formula  space group  theory  elastic constant C44 [GPa]  Poisson's ratio (Hill average)  longitudinal speed of sound in a polycrystal [km/s]  transverse speed of sound in a polycrystal [km/s]  elastic Debye temperature [K]
PtRu2  P-3m1  CHGNet 0.3.0 (machine-learned potential)  60.06  0.381  4.818  2.110  290.2